Ca₂MgNBi (P4/mmm, #123); LDA; lowest zone-center optical phonon frequency (negative if imaginary) 86.09 1/cm